Simulation summary

We ran rev-vdW-DF2 on Pb2SSe (R-3m) and found that its cell volume V (hexagonal axes) is 346.3 Å³, its number of atoms in the cell is 12 and its volume per atom is 28.86 Å³.

We ran DFT-HSE06 on ordered PbS0.75Se0.25 (P2_1/m, #11) and found that its cell volume V is 436.6 Å³ and its number of atoms in the cell is 16.

When intermetallic Ag2Pd3Sn (C2/m, #12) is calculated with DFT-r2SCAN, the cell volume V (Z = 2) is 198.1 Å³.

We ran DFT (LDA) on sodium lithium tantalum oxide (NaLiTa2O6) (R3, #146) and found that its cell volume V (hexagonal axes) is 329.7 Å³ and its number of formula units Z is 3.

When AlSc2N3 (Immm) is calculated with PET-OMat-S (machine-learned potential), the cell volume V (Z = 2) is 127.2 Å³.

When indium niobium carbide (InNbC2) (P6_3mc, #186) is calculated with DFT-PBEsol, the cell volume V is 120.5 Å³ and the number of atoms in the cell is 8.

When rock-salt CaTe (Fm-3m) is calculated with PET-MAD-S 1.6 (machine-learned potential), the cell volume V (8 atoms) is 260.3 Å³.

We ran DFT-r2SCAN on Cr2Se2Cl (Pnma, #62) and found that its cell volume V (Z = 4) is 416.6 Å³.